{"compound": "TaNbSi(011) surface", "space_group": "Fmmm", "method": "r2SCAN meta-GGA", "remark": "on (011), next to Ta", "barrier to splitting gaseous CH4 in r2SCAN [eV]": 0.06, "barrier to splitting adsorbed CH4 in r2SCAN [eV]": 0.33, "transition-state energy for splitting CH4 in r2SCAN [eV]": 0.06}